DFT results

non-crystalline germanium-antimony-selenium-sulfur (41 at.% Ge, 7 at.% Sb, 28 at.% Se and 24 at.% S)
functional: r2SCAN+rVV10
remark: a learned potential made the glass
vibrational entropy at 300 K: 4.51 k_B per atom
zero-point energy: 30.4 meV/atom

amorphous iron-boron-phosphorus (67 at.% Fe, 26 at.% B and 7 at.% P)
functional: r²SCAN
remark: a learned potential made the glass
vibrational entropy at 300 K: 2.74 k_B per atom
zero-point energy: 54.7 meV/atom

amorphous Si56Y31B13 oxide
functional: r2SCAN+rVV10
remark: a learned potential made the glass
vibrational entropy at 300 K: 1.91 k_B per atom
zero-point energy: 95.0 meV/atom

non-crystalline ITZO (In:Sn:Zn = 59:31:10)
functional: r2SCAN+rVV10
remark: a learned potential made the glass
vibrational entropy at 300 K: 2.62 k_B per atom
zero-point energy: 62.6 meV/atom

amorphous GeSe4
functional: r2SCAN+rVV10
remark: a learned potential made the glass
vibrational entropy at 300 K: 5.00 k_B per atom
zero-point energy: 27.3 meV/atom

non-crystalline iron-silicon-boron (57 at.% Fe, 11 at.% Si and 32 at.% B)
functional: r²SCAN
remark: a learned potential made the glass
vibrational entropy at 300 K: 2.57 k_B per atom
zero-point energy: 59.0 meV/atom

non-crystalline AsSe$_2$S$_2$
functional: r2SCAN+rVV10
remark: a learned potential made the glass
vibrational entropy at 300 K: 4.64 k_B per atom
zero-point energy: 32.5 meV/atom

non-crystalline gallium-germanium-arsenic-tellurium (30 at.% Ga, 14 at.% Ge, 6 at.% As and 50 at.% Te)
functional: r2SCAN+rVV10
remark: a learned potential made the glass
vibrational entropy at 300 K: 5.17 k_B per atom
zero-point energy: 23.2 meV/atom

amorphous Ta73Ni27
functional: r²SCAN
remark: a learned potential made the glass; some cells are partly ordered
vibrational entropy at 300 K: 4.62 k_B per atom
zero-point energy: 25.9 meV/atom

non-crystalline germanium-tellurium-selenium (5 at.% Ge, 88 at.% Te and 7 at.% Se)
functional: r2SCAN+rVV10
remark: a learned potential made the glass
vibrational entropy at 300 K: 6.11 k_B per atom
zero-point energy: 17.1 meV/atom

a-Ca$_7$Zr$_2$La
functional: r²SCAN
remark: a learned potential made the glass; the alloy has partly unmixed; some cells are partly ordered
vibrational entropy at 300 K: 5.29 k_B per atom
zero-point energy: 20.5 meV/atom

amorphous Pb50Ba35Bi15 oxide
functional: r2SCAN+rVV10
remark: a learned potential made the glass
vibrational entropy at 300 K: 4.15 k_B per atom
zero-point energy: 39.9 meV/atom

non-crystalline Hf-Ba-Zr-O (cation ratio Hf:Ba:Zr = 38:37:25)
functional: r2SCAN+rVV10
remark: a learned potential made the glass
vibrational entropy at 300 K: 2.91 k_B per atom
zero-point energy: 58.7 meV/atom

non-crystalline Ta-Si-Te-O (cation ratio Ta:Si:Te = 54:10:36)
functional: r2SCAN+rVV10
remark: a learned potential made the glass
vibrational entropy at 300 K: 2.51 k_B per atom
zero-point energy: 71.5 meV/atom

non-crystalline SiC$_{4.882}$ (2.499 g/cc)
functional: r2SCAN+rVV10
remark: a learned potential made the glass
vibrational entropy at 300 K: 0.912 k_B per atom
zero-point energy: 140 meV/atom

non-crystalline In-Ga-Mg-Zn-O (cation ratio In:Ga:Mg:Zn = 49:32:12:7)
functional: r2SCAN+rVV10
remark: a learned potential made the glass
vibrational entropy at 300 K: 2.51 k_B per atom
zero-point energy: 64.5 meV/atom